Computed values

## SrIrAgGe (P4/nmm, #129)
r2SCAN meta-GGA results
interband ε2 (0.5 eV): 20
interband ε2 (0.75 eV): 23
interband ε2 (1 eV): 12
interband ε2 (1.25 eV): 10
interband ε2 (1.5 eV): 16
interband ε2 (2 eV): 13

## CaLaMgZn (F-43m)
r2SCAN meta-GGA results
absorption of a small sphere in water (400 to 700 nm): 28 μm²/μm³
absorption of a small sphere in water (700 to 1350 nm): 7.1 μm²/μm³

## BaSn$_{2}$S$_{3}$ (P2$_{1}$/m, #11)
r2SCAN+rVV10 results
energy above hull: 0.0 meV/atom
cohesive energy: 4.27 eV/atom
density: 4.84 g/cm³
formation energy with spin-orbit coupling: -1.198 eV/atom
expt.: BaSn2S3 (α, orthorhombic): density 4.828 g/cm³ (powder, experimental, below X-ray density)

## Cu$_{2}$Te$_{2}$O$_{5}$Cl$_{2}$ (P$\bar{4}$, #81)
r2SCAN meta-GGA results
energy above hull: 0.0 meV/atom
cohesive energy: 3.59 eV/atom
density: 4.73 g/cm³
formation energy with spin-orbit coupling: -0.936 eV/atom

## RbLiBeCl$_{4}$ (P2$_{1}$/m, #11)
r2SCAN meta-GGA results
energy above hull: 20 meV/atom
cohesive energy: 3.59 eV/atom
density: 2.46 g/cm³

## HfTaC (P3m1, #156)
r2SCAN meta-GGA results
interband ε2 (0.5 eV): 8.2
interband ε2 (0.75 eV): 16
interband ε2 (1 eV): 18
interband ε2 (1.25 eV): 19
interband ε2 (1.5 eV): 15
interband ε2 (2 eV): 16

## Pt2TeS6 (P-31m)
r2SCAN+rVV10 results
layer ionisation energy: 5.47 eV
layer electron affinity: 4.70 eV
layer thickness between outermost nuclei: 2.74 Å
layer strain when freed: -0.4 %
layer spacing in the crystal: 5.69 Å
shortest contact between layers: 3.42 Å

## Ti$_{2}$Al$_{3}$Ru$_{3}$ (R$\bar{3}$m, #166)
DFT (PBEsol) results
calculated band gap: 0.00 eV

## Bi$_{5}$Al$_{3}$Cl$_{12}$ (R$\bar{3}$c, #167)
r2SCAN and r2SCAN+rVV10 results
highest polar longitudinal frequency: 520 cm-1

## La2RhPt3Al4 (P-4m2)
r2SCAN meta-GGA results
absorption of a small sphere in water (400 to 700 nm): 22 μm²/μm³
absorption of a small sphere in water (700 to 1350 nm): 5.7 μm²/μm³

## RbCrTe$_{2}$ (R3m, #160)
r2SCAN + spin-orbit coupling results
spin magnetisation: 0.29 T

## YHf$_{4}$Ir$_{5}$ (P4/mmm, #123)
r2SCAN meta-GGA results
width of hyperbolic range: 0.05 eV
mean interband ε2 from 800 to 2500 nm: 35